{"formula": "monoclinic O", "sg": "No. 12", "case": "at p = 1.5 GPa", "xc": "r²SCAN+D3(BJ)", "remark": "doubtful", "me* [m0]": 1.24}
{"formula": "BiSbTe3", "sg": "P2/m", "case": "at 0.5 GPa", "xc": "PET-OMAD-S+D3(BJ) (machine-learned potential)", "V/N [Å³ per atom]": 30.3}
{"formula": "tetragonal B₂AsP", "sg": "No. 122", "xc": "DFT (r2SCAN)", "root-mean-square displacement of B along one axis at 298 K [Å]": 0.062, "root-mean-square displacement of As along one axis at 298 K [Å]": 0.052, "root-mean-square displacement of P along one axis at 298 K [Å]": 0.053}
{"formula": "monoclinic barium strontium bismuth oxide (BaSrBi₄O₁₂)", "sg": "No. 12", "case": "ε_biax = +1.6% in the (001) plane, all other strains zero", "xc": "optPBE-vdW", "me* [m0]": 0.41}
{"formula": "monoclinic copper ruthenium oxide (CuRuO₄)", "sg": "No. 14", "xc": "r²SCAN+U", "zz component of the Cu electric-field-gradient tensor in its principal axis system [×10²¹ V/m²]": 13.6, "η of the EFG at Cu": 0.95, "absolute value of the nuclear quadrupole coupling constant of copper [MHz]": 72.3, "highest Cu NQR frequency [MHz]": 41.3, "zz component of the Ru electric-field-gradient tensor in its principal axis system [×10²¹ V/m²]": 12.4, "η of the EFG at Ru": 0.99}
{"formula": "LaCu2Zn", "sg": "Pnma", "xc": "DFT (r2SCAN)", "R at λ = 450 nm [%]": 55, "R at λ = 550 nm [%]": 60, "R at λ = 633 nm [%]": 58, "R at λ = 650 nm [%]": 58}
{"formula": "monoclinic TlPtH₂Cl₈", "sg": "No. 12", "xc": "hybrid DFT (HSE06)", "size of the largest magnetic moment inside any thallium atomic sphere [Bohr magnetons]": 0.27, "size of the largest magnetic moment inside any chlorine atomic sphere [Bohr magnetons]": 0.11}
{"formula": "monoclinic C₉H₇NO₄Zn", "sg": "No. 15", "case": "vacancy on the N sublattice", "xc": "r²SCAN+rVV10 with HSE06 band edges", "number of unpaired electrons per defect of charge +1": 0.00, "number of unpaired electrons per defect of charge 0": 1, "number of unpaired electrons per defect of charge -1": 0.00}